Calculated properties

## Ti3ZnN (Cmcm)
r2SCAN meta-GGA results
states at the Fermi level: 0.66 per eV per atom

## LiScPdAl (F-43m)
r2SCAN meta-GGA results
states at the Fermi level: 0.74 per eV per atom